DFT results

Crystal, Space group, Method, Result
Rb2AgYCl6, P21/c, HSE06 hybrid DFT, calculated least direct gap 5.62 eV; calculated band gap with spin-orbit coupling 5.25 eV
NbCoRhPt intermetallic, Pmmm, r2SCAN with spin–orbit coupling, "orbital moments (spins along c, Nb) 0.004 μB; orbital moments (spins along b, Co) 0.054 μB"